Simulation summary

## La2RuSe (P4mm)
r²SCAN+rVV10 results
reflectance (450 nm): 28 %
reflectance (550 nm): 36 %
reflectance (633 nm): 46 %
reflectance (650 nm): 48 %